When 675 °C-annealed MoS2 with a WS2 content of 30% and niobium doping of 10^20.7 cm⁻³ (growth conditions: 1100 °C, anion share 0.88, 10^−4 bar hydrogen) is calculated with our DFT code (r2SCAN) (remark: hydrogen from H2 or its compound with the anion, whichever gives it the lower chemical potential; an upper limit), the log10 of the compensating charge concentration in cm⁻³ is 12. When WSe2 containing 10^19.6 Nb atoms/cm³, grown at 1100 °C and anion richness 0.3 (0 = anion-poor, 1 = anion-rich) is calculated with VASP (PBEsol) (remark: an upper limit), the log10 of the compensating charge concentration in cm⁻³ is 12. When SnO containing 10^17.2 Na atoms/cm³, grown at 450 °C and anion richness 1 (0 = anion-poor, 1 = anion-rich) is calculated with VASP (PBEsol with hybrid band edges) (remark: an upper limit), the log10 of the compensating charge concentration in cm⁻³ is 12. We ran our DFT code (r2SCAN) on WS2 containing 10^20.3 Nb atoms/cm³, grown at 1100 °C and anion richness 0.87 (0 = anion-poor, 1 = anion-rich) (remark: an upper limit) and found that its log10 of the compensating charge concentration in cm⁻³ is 12. When beryllium-doped BAs with a dopant concentration of 10^18.83 cm⁻³, annealed at 600 °C after growth at 900 °C, an anion share of 0 and a hydrogen partial pressure of 10^−1 bar is calculated with HSE (25% exact exchange, 33% in cubic BN) defect energies in mass action (remark: an upper limit), the log10 of the compensating charge concentration in cm⁻³ is 12. We ran VASP (PBEsol with hybrid band edges) on aluminum-doped germanium with a dopant concentration of 10^18.1 cm⁻³, grown at 650 °C under a hydrogen partial pressure of 10^−1 bar and subsequently annealed at 300 °C (remark: an upper limit) and found that its log10 of the compensating charge concentration in cm⁻³ is 12. When MoS2 with 15% WS2, doped with 10^17.95 cm⁻³ P, grown at 650 °C with anion share 0.67 is calculated with VASP (PBEsol with hybrid band edges) (remark: an upper limit), the log10 of the compensating charge concentration in cm⁻³ is 12. We ran HSE06 defect energies in mass action on the 4H polytype of SiC containing 10^17.9 Al dopant atoms/cm³ after 1400 °C growth in a 10^−3 bar hydrogen ambient with anion share 1 followed by annealing at 1250 °C (remark: hydrogen from H2 or its compound with the anion, whichever gives it the lower chemical potential; an upper limit) and found that its log10 of the compensating charge concentration in cm⁻³ is 12. We ran VASP (PBEsol with hybrid band edges) on Be-doped CuInS2 (10^19.3 cm⁻³) grown at 925 °C with an anion share of 1 and a Cu share of 1 and found that its log10 of the compensating charge concentration in cm⁻³ is 19.66 and its supersaturation Δμ is -0.212 eV. We ran our DFT code (r2SCAN) on InAs–GaAs alloy (47% GaAs) doped with Mg to 10^18.1 cm⁻³ and grown at 600 °C at anion share 0.55 (remark: an upper limit) and found that its log10 of the compensating charge concentration in cm⁻³ is 12. When Ge:Ga ([Ga] = 10^20.1 cm⁻³) grown at 575 °C is calculated with our DFT code (r2SCAN) (remark: an upper limit), the log10 of the compensating charge concentration in cm⁻³ is 12. When GaAs, doped with 10^19.3 cm⁻³ Be, grown at 480 °C with anion share 0.7 is calculated with our DFT code (r2SCAN) (remark: an upper limit), the log10 of the compensating charge concentration in cm⁻³ is 12. When BAs grown in a hydrogen ambient (10^0 bar, 900 °C, anion share 1) with Be at a doping level of 10^19.75 cm⁻³ is calculated with our DFT code (r2SCAN) (remark: an upper limit), the log10 of the compensating charge concentration in cm⁻³ is 12. We ran our DFT code (r2SCAN) on magnesium-doped InP with a dopant concentration of 10^17.05 cm⁻³, annealed at 600 °C after growth at 600 °C, an anion share of 0.7 and a hydrogen partial pressure of 10^−4 bar (remark: an upper limit) and found that its log10 of the compensating charge concentration in cm⁻³ is 12. When cubic AlN doped with magnesium to a concentration of 10^16 cm⁻³ and annealed at 800 °C after growth at 1100 °C, anion share 0.8 and a hydrogen pressure of 10^−1 bar is calculated with our DFT code (r2SCAN) (remark: hydrogen from H2 or its compound with the anion, whichever gives it the lower chemical potential; an upper limit), the log10 of the compensating charge concentration in cm⁻³ is 12. When Cu2O, doped with 10^18 cm⁻³ N, grown at 1000 °C with anion share 0.05 and 10^0 bar of hydrogen, annealed at 600 °C is calculated with VASP (PBEsol with hybrid band edges) (remark: hydrogen from H2 or its compound with the anion, whichever gives it the lower chemical potential), the log10 of the compensating charge concentration in cm⁻³ is 19.25, the log₁₀(solubility/cm⁻³) is 15.71 and the supersaturation Δμ is 0.569 eV. When MoS2, doped with 10^20.32 cm⁻³ Nb, grown at 1100 °C with anion share 0.85 is calculated with VASP (PBEsol) (remark: an upper limit), the log10 of the compensating charge concentration in cm⁻³ is 12.